Computed values

When K2C2O4 (Pbam) is calculated with r2SCAN, the NN C–O separation is 1.25 Å and the NN K–O separation is 2.79 Å.